| Crystal | Space group | Case | Method | Remark | Result |
|---|---|---|---|---|---|
| Ag2Mg2CdTe4 | C2/m | - | r2SCAN+rVV10 | - | volume 27.2 Å³ per atom |
| BaMgO2 | Cmcm | Cr on Mg's site | r2SCAN with HSE06 band edges | - | transition level below conduction band (+4/+3) 4.54 eV; transition level above valence band (+3/+2) 0.77 eV; transition level below conduction band (+3/+2) 3.91 eV; transition level above valence band (+2/+1) 2.63 eV; transition level below conduction band (+2/+1) 2.05 eV |
| ordered Cs0.5Na0.5BaCl3 | R3, No. 146 | - | r2SCAN+rVV10 | - | energy of formation -2.60 eV per atom |
| CsTl6Bi2 | P4/mmm | - | r2SCAN+rVV10 | - | plasma frequency 3.85 eV; rms Fermi velocity 5.97 ×10⁵ m/s; resistivity times mean free path 22.0 ×10⁻¹⁶ Ω m² |
| amorphous GeO2 | - | O vacancy, mean over sites | DFT-HSE06 | this method missed its lab check; a learned potential made the glass | vertical level above valence band (charge +1 to 0) 4.08 eV; vertical level below conduction band (charge +1 to 0) 1.14 eV; vertical level above valence band (charge -1 to 0) 3.41 eV; vertical level below conduction band (charge -1 to 0) 1.82 eV; vertical level above valence band (charge -2 to -1) 3.38 eV; vertical level below conduction band (charge -2 to -1) 1.84 eV |
| ZnRuNiGe | F$\bar{4}$3m | - | DFT-r2SCAN | - | colour CIELAB (L*) 76; colour CIELAB (a*) 4; colour CIELAB (b*) 6; colour CIELAB (C*) 7 |
| Ba4AuI2Br | P2/m | - | r2SCAN+rVV10 | - | net moment 0.00 μB per atom |
| Na2Y2PaS6 | C2/m | - | r2SCAN+rVV10 | - | energy above hull 46 meV/atom; cohesive energy 5.35 eV/atom; density 3.96 g/cm³; formation energy with spin-orbit coupling -2.051 eV/atom |
| PuIn$_{2}$FeO$_{8}$ | Cmmm | 300 K | r2SCAN+U | - | lattice thermal conductivity within one 100 nm grain (a) 5.5 W/(m K); lattice thermal conductivity within one 100 nm grain (b) 3.0 W/(m K); lattice thermal conductivity within one 100 nm grain (c) 4.6 W/(m K) |
| Cu$_{2}$ScLuO$_{2}$Se$_{2}$ | P4mm | -1.5% uniaxial deformation along [110] | SevenNet-0+D3(BJ) (machine-learned potential) | - | volume 14.7 Å³ per atom |
| Sr6Ni5O15 | R32 | - | DFT-HSE06 | - | calculated band gap 2.32 eV |
| GaIn$_{2}$TlCl$_{6}$ | R3 | - | r2SCAN+rVV10 | - | volume 29.2 Å³ per atom |
| AlGaPd$_{2}$Ba$_{2}$ | Ibam | - | r2SCAN+rVV10 | - | reflectance (450 nm) 59 %; reflectance (550 nm) 62 %; reflectance (633 nm) 64 %; reflectance (650 nm) 64 % |
| PdCa$_{3}$Ba | Pm$\bar{3}$m | - | PET-OMat-S (machine-learned potential) | - | energy of formation -0.31 eV per atom |
| MoMg$_{3}$Cs$_{2}$F$_{12}$ | C2/m | - | r2SCAN+U shifted to the HSE06 gap | - | refractive index at 589 nm (at 19° from c) 1.50; refractive index at 589 nm (along b) 1.51; refractive index at 589 nm (at 53° from a) 1.52 |
| Rb3CaZn2F9 | P-3m1 | - | r2SCAN shifted to the HSE06 gap | - | refractive index at long wavelengths 1.48; electronic permittivity 2.20; refractive index at 589 nm 1.49; birefringence at long wavelengths 0.000; birefringence at 589 nm 0.000; Abbe number 100 |